Q: What does r2SCAN give for Cs<sub>2</sub>ZnGe<sub>3</sub>Te<sub>8</sub> (P2<sub>1</sub>2<sub>1</sub>2<sub>1</sub>)?
A: The cohesive energy is 2.83 eV per atom.

Q: What does RPA give for scheelite-type SrMoO4 (I41/a) (on the r2SCAN structure)?
A: The cohesive energy is 5.60 eV per atom.

Q: What does r2SCAN give for filled skutterudite LaFe<sub>4</sub>Sb<sub>12</sub>?
A: The cohesive energy is 3.26 eV per atom.

Task: estimate the RPA result for B20 CoSi (P2<sub>1</sub>3) (on the r2SCAN structure).
Answer: cohesive energy 4.81 eV per atom